CrCo4Ni [P4/mmm, #123]
functional: r²SCAN+SOC
orbital moments (spins along c, Cr): -0.002 μB
orbital moments (spins along c, Ni): 0.039 μB
orbital moments (spins along a, Cr): -0.006 μB
orbital moments (spins along a, Ni): 0.044 μB

Mg3Ga5 [Cmcm, #63]
functional: DFT-r2SCAN
unscreened plasma energy of free electrons: 4.38 eV
least unscreened plasma energy over polarisations: 3.42 eV
lowest plasmon: 13.48 eV
sunlight absorbed by an opaque piece: 34 %
daylight through a 10 nm film: 7 %
width of hyperbolic range: 0.00 eV

Sr2MgGa3 [Fmmm, #69]
functional: DFT-r2SCAN
interband ε2 (3 eV): 12
interband ε2 (5 eV): 4.0

Mn3WO6 [R-3]
functional: Boltzmann equation in r²SCAN
remark: without scattering by spins
ratio of the best direction's lattice thermal conductivity to the worst's at 300 K by the Boltzmann equation in r2SCAN: 1.24
lattice thermal conductivity in its worst direction at 300 K by the Boltzmann equation in r2SCAN: 1.62 W/(m K)
mean lattice thermal conductivity at 300 K by the Boltzmann equation in r2SCAN: 1.88 W/(m K)

CuAlTeS [I212121, #24]
functional: DFT-r2SCAN
electron effective mass: 0.27 electron masses

AgCu2Cl6 [P-1, #2]
functional: r²SCAN+U+rVV10
energy above hull: 20 meV/atom
density: 3.72 g/cm³

Mg(NO3)2·2H2O [P21/c], holes
functional: HSE06+SOC
remark: The holes are so heavy that they may hop rather than move in bands, which the calculation assumes
highest power factor over relaxation time (300 K): 12 ×10¹⁰ W/(m K² s)
highest power factor over relaxation time (600 K): 12 ×10¹⁰ W/(m K² s)
highest power factor over relaxation time (900 K): 11 ×10¹⁰ W/(m K² s)

RbNaPuF6 [P-31c]
functional: DFT-r2SCAN
volume: 20 Å³ per atom

La3ZrZn4 [P4/mmm]
functional: DFT-r2SCAN
states at the Fermi level: 0.89 per eV per atom

Hg2Ta2F11 [C2/c, #15]
functional: DFT-r2SCAN
mean Bader charge (Hg): 0.48 e
mean Bader charge (Ta): 3.28 e
mean Bader charge (F): -0.68 e

NaLi3Np2S6 [C2/m, #12]
functional: DFT-r2SCAN
formation energy: -1.7 eV per atom

Ca6AuSb2 [P-62m]
functional: r²SCAN+rVV10
shear modulus: 26.8 GPa
Young's modulus: 66.1 GPa
Poisson ratio: 0.23
density: 4.19 g/cm³
hydrostatic bulk modulus: 41.2 GPa
universal anisotropy index: 0.09

yttrium scandate [R32, #155]
functional: DFT-PBEsol
lowest optical phonon at the zone centre (negative if imaginary): 164.3 cm⁻¹
mean lattice thermal conductivity at 300 K: 7.216 W/(m K)
lattice thermal conductivity across the c axis at 300 K: 7.587 W/(m K)
lattice thermal conductivity along the c axis at 300 K: 6.475 W/(m K)
mean lattice thermal conductivity at 300 K with a single isotope of each element: 7.217 W/(m K)
experimental value: YScO3 (cubic sesquioxide, Ia-3): thermal conductivity = 4.1 W/(m K) (single crystal, undoped)

Ca2GaGeP [P21/m], holes
functional: HSE06+SOC
Seebeck coefficient at 600 K (doping 1e+18 per cm³): 178 μV/K
Seebeck coefficient at 600 K (doping 1e+19 per cm³): 244 μV/K
Seebeck coefficient at 600 K (doping 1e+20 per cm³): 103 μV/K

Cs3SrAs2O6 [P-3m1, #164]
functional: DFT-HSE06
theoretical gap of one spin: 4.83 eV

Cs2TlCd2Cl7 [I4/mmm]
functional: r²SCAN+rVV10
field gradient Vzz (Cd): -2.63 ×10²¹ V/m²
field gradient's asymmetry (Cd): 0.00

HfTi3C2N2 [Pmmm, #47], biaxially strained by +1% in the (001) plane
functional: DFT-r2SCAN
volume: 11 Å³ per atom

Sr3BrCl5 [C2/m, #12]
functional: r²SCAN+rVV10
energy above hull: 93 meV/atom
cohesive energy: 4.31 eV/atom
density: 2.84 g/cm³

K3ZrS3 [C2/m]
functional: r²SCAN+rVV10
hole mass (along a): 0.90 m_e
hole mass (normal to the ab plane): 1.4 m_e

C4H7N7O4 [P-1]
functional: r²SCAN+rVV10
nearest neighbours (H–N): 1.01 Å
nearest neighbours (C–H): 1.09 Å
nearest neighbours (O–N): 1.22 Å
nearest neighbours (C–N): 1.31 Å
nearest neighbours (N–N): 1.35 Å

YPd3Au4 [Immm, #71]
functional: DFT-r2SCAN
states at the Fermi level: 0.35 per eV per atom

magnesium silicon nitride [Cm, #8]
functional: AK13
remark: doubtful
hole mass (harmonic mean over directions): 1.530 m_e

Sc4Ni2Zn5 [P2/m]
functional: DFT-r2SCAN
plasma frequency: 3.64 eV
rms Fermi velocity: 3.88 ×10⁵ m/s
resistivity times mean free path: 16.0 ×10⁻¹⁶ Ω m²
lowest plasma frequency: 2.98 eV
highest plasma frequency: 4.33 eV
resistivity times mean free path along best axis: 12.7 ×10⁻¹⁶ Ω m²

ZrMnCoSi2 [I-4m2, #119]
functional: DFT-r2SCAN
site moments (Zr): 0.06 μB
site moments (Mn): 3.10 μB
site moments (Co): 1.33 μB
site moments (Si): -0.05 μB